Calculated properties

## AgOF (space group No. 2)
r²SCAN results
percent change of axes for 1 percent of volume (a): 0.64
percent change of axes for 1 percent of volume (b): -0.41
percent change of axes for 1 percent of volume (c): 1.07

## ScTaO4 (space group Pnc2)
r²SCAN results
percent change of axes for 1 percent of volume (a): 0.36
percent change of axes for 1 percent of volume (b): 0.21
percent change of axes for 1 percent of volume (c): 0.43

## intermetallic LaNiSn (space group No. 62)
r²SCAN results
percent change of axes for 1 percent of volume (a): 0.21
percent change of axes for 1 percent of volume (b): 0.27
percent change of axes for 1 percent of volume (c): 0.52

## SrMnSbF (space group No. 129)
r²SCAN results
percent change of axes for 1 percent of volume (a): 0.27
percent change of axes for 1 percent of volume (c): 0.46

## danburite (CaSi$_2$B$_2$O$_8$)
r²SCAN results
percent change of axes for 1 percent of volume (a): 0.50
percent change of axes for 1 percent of volume (b): 0.23
percent change of axes for 1 percent of volume (c): 0.28

## CuGeSiP$_3$ (space group No. 8)
r²SCAN results
percent change of axes for 1 percent of volume (a): 0.32
percent change of axes for 1 percent of volume (b): 0.34
percent change of axes for 1 percent of volume (c): 0.34

## NH4Gd(C2O4)2·H2O (space group P2/c)
r2SCAN+rVV10 results
percent change of axes for 1 percent of volume (a): 0.29
percent change of axes for 1 percent of volume (b): 0.31
percent change of axes for 1 percent of volume (c): 0.42

## BaRh2B2 (space group I4/mmm)
r²SCAN results
percent change of axes for 1 percent of volume (a): 0.20
percent change of axes for 1 percent of volume (c): 0.60

## intermetallic Mn$_5$Ga$_6$ (space group No. 12)
r²SCAN results
percent change of axes for 1 percent of volume (a): 0.32
percent change of axes for 1 percent of volume (b): 0.28
percent change of axes for 1 percent of volume (c): 0.38

## alpha-lead(IV) oxide (space group No. 60)
r²SCAN results
percent change of axes for 1 percent of volume (a): 0.10
percent change of axes for 1 percent of volume (b): 0.55
percent change of axes for 1 percent of volume (c): 0.35

## La2SiO4Te (space group Pbcm)
r²SCAN results
percent change of axes for 1 percent of volume (a): 0.23
percent change of axes for 1 percent of volume (b): 0.41
percent change of axes for 1 percent of volume (c): 0.36

## α-GaPO4 (space group P3121)
r²SCAN results
percent change of axes for 1 percent of volume (a): 0.40
percent change of axes for 1 percent of volume (c): 0.19

## titanium selenide Ti$_3$Se$_4$ (space group No. 12)
r²SCAN results
percent change of axes for 1 percent of volume (a): 0.35
percent change of axes for 1 percent of volume (b): 0.30
percent change of axes for 1 percent of volume (c): 0.38

## SrZn2Ti2O7 (space group Imm2)
r²SCAN results
percent change of axes for 1 percent of volume (a): 0.21
percent change of axes for 1 percent of volume (b): 0.03
percent change of axes for 1 percent of volume (c): 0.75

## Bi2Te3-type diindium tritelluride (space group No. 166)
r2SCAN+rVV10 results
percent change of axes for 1 percent of volume (a): 0.16
percent change of axes for 1 percent of volume (c): 0.68

## In2SbAs (space group P-4m2)
r2SCAN+rVV10 results
percent change of axes for 1 percent of volume (a): 0.34
percent change of axes for 1 percent of volume (c): 0.33